Crystal & Space group & Theory & Magnetisation μ0M in r2SCAN [T] & Self-consistent anisotropy field in r2SCAN [T] & Self-consistent bound on the energy product in r2SCAN [kJ/m³] & Self-consistent magnetic hardness κ in r2SCAN \\
\hline
Fe$_{6}$Ga$_{2}$B & P-62m & r2SCAN & 1.67 & 2.1 & 556 & 0.79 \\